DFT results

Compound  Symmetry  Method  Band strength A of the most intense infrared absorption [km/mol per formula unit]  Total IR intensity per unit volume [km/mol per Å³]  Relative contribution of the strongest band to the total infrared intensity [%]  ω$_{max}$(Γ) without LO-TO splitting [1/cm]
Ba5 O1 S4  R$\bar{3}$m, No. 166  r2SCAN  1456  14.86  32  300